Simulation summary

We ran r2SCAN meta-GGA on Ge2Ta2O7 in Cmc21 (remark: has imaginary modes; without LO-TO splitting) and found that its highest Γ-point phonon frequency is 908 1/cm.